Calculated properties

Cs3Li3As2 (R-3m) was studied in PBEsol, where its conventional cell volume (hexagonal axes) equals 786.3 Å³, its number of formula units Z equals 3 and its volume per atom equals 32.76 Å³.

Within SCAN, Al2Cu2PdPtTi2 (P-4m2) is found to have a unit cell volume (Z = 1) of 111.8 Å³.